Computed values

* Ta3Cu (P4/mmm): PET-OMat-S (machine-learned potential) unit cell volume (4 atoms) 66.80 Å³
* rhombohedral B2 Hf1 O6 Zn1 (R-3): HSE06 unit cell volume (hexagonal axes, 30 atoms) 297.0 Å³